Simulation summary

* Ti<sub>2</sub>Nb<sub>2</sub>O<sub>9</sub> in Pmmn, No. 59: DFT-r2SCAN unit cell volume (26 atoms) 370.2 Å³
* InAl4P3As2 in I-4m2: MS1 volume of the unit cell 451.6 Å³, number of atoms in the cell 20